First-principles data

Formula; Space group; Theory; Remark; Net magnetic moment [μB/formula unit]
cubic CrAlF6; Fm-3m; HSE; other calculations of this phase find no net moment; 3.00
tetragonal GdPtSi; I41md; r²SCAN; -; 0.00
double perovskite Ca2FeWO6; -; r2SCAN+U; -; 0.00
hexagonal Co3Ge; P63/mmc; MS-PBEl; -; 4.00
trigonal BaPaUO6; P-31c; r²SCAN; -; 1.00
tetragonal Sc2Ni4Pd2B; P4/mmm; r²SCAN; -; 0.00
ZrAg2Zn; Fm-3m; GGA-PBE; -; 0.00
Mo4AlS8; F-43m; GGA-PBE; -; 0.00